DFT results

r²SCAN+rVV10 run on bcc Mo(110)/tetragonal ZrO2(100) interface (remark: this method failed a lab check: work of separation) finished: ideal work of separation (W_sep) = 1.96 J/m^2
r²SCAN+rVV10 run on orthorhombic Ba2ZnBi2(011)/tetragonal Ba2ZrO4(110) interface finished: ideal work of separation (W_sep) = 0.88 J/m^2, minimum interfacial distance = 2.47 angstrom, interfacial dipole energy = 0.58 eV
r²SCAN+rVV10 run on Sn-terminated 211 MAX-structured Ti2SnC(0001) with a V(110) overlayer finished: separation work = 3.38 J/m^2, adhesion energy Wad (capped at twice the metal's surface energy) = 3.38 J/m^2, contact angle = 81.0 °, interfacial spacing d = 2.37 angstrom
r²SCAN+rVV10 run on F-43m GaP(110) on F-43m LiZnP(110), fit 2 finished: ideal work of separation (W_sep) = 0.957 J/m^2, minimum interfacial distance = 2.25 angstrom, interfacial dipole energy = 1.19 eV
r²SCAN+rVV10 run on Pb(111) on SiO2(0001) (quartz structure) (remark: this method failed a lab check: a work of adhesion's change between two substrates) finished: separation work = 0.22 J/m^2, adhesion energy Wad (capped at twice the metal's surface energy) = 0.22 J/m^2, contact angle = 121 °; vs measured: Pb on SiO2: work of adhesion 0.203 J/m² (1000 K, liquid metal, in He, sessile drop)
r²SCAN+rVV10 run on cubic PbTe(100)/rock-salt CdO(100) interface finished: ideal work of separation (W_sep) = 0.674 J/m^2, minimum interfacial distance = 2.78 angstrom, interfacial dipole energy = 0.371 eV
r²SCAN+rVV10 run on P4/mmm FePt(001) on F-43m ZnS(100), fit 2 (remark: this method failed a lab check: work of separation) finished: ideal work of separation (W_sep) = 2.31 J/m^2
r²SCAN+rVV10 run on cubic NaBr(100)/phase III KNO3(11-20) interface finished: ideal work of separation (W_sep) = 0.294 J/m^2, minimum interfacial distance = 2.35 angstrom, interfacial dipole energy = 0.523 eV